Q: What does DFT-PBEsol give for CoW (space group Pm-3m) (remark: not the ground state)?
A: The unit cell volume is 26.26 Å³ and the number of atoms in the cell is 2.

Task: estimate the r2SCAN+rVV10 result for Y3In3ZrTe8 (space group R-3m).
Answer: unit cell volume (hexagonal axes) 1526 Å³ and number of atoms in the cell 45

Task: estimate the DFT-PBE result for Gd$_{3}$O$_{2}$NH$_{2}$ (space group R3m, no. 160).
Answer: unit cell volume (hexagonal axes) 326.9 Å³, number of formula units Z 3 and volume per atom 13.62 Å³

Q: What does DFT-r2SCAN give for HgNiO$_{2}$ (space group R$\bar{3}$m, no. 166)?
A: The unit cell volume (hexagonal axes, 12 atoms) is 152.6 Å³ and the volume per atom is 12.72 Å³.

Task: estimate the DFT-r2SCAN result for GaAlB$_{2}$Sb$_{4}$ (space group Pmm2, no. 25).
Answer: unit cell volume 187.0 Å³ and number of formula units Z 1

Task: estimate the DFT-r2SCAN result for ZrTiGe2Sb2 (space group P4mm).
Answer: unit cell volume 120.0 Å³, number of formula units Z 1 and volume per atom 20.00 Å³

Q: What does DFT-r2SCAN give for ZrIrP (space group Pnma)?
A: The unit cell volume (Z = 4) is 184.4 Å³.

Task: estimate the PBE+D3(BJ) result for Hg2SeTe (space group P3m1).
Answer: unit cell volume 131.1 Å³ and number of formula units Z 1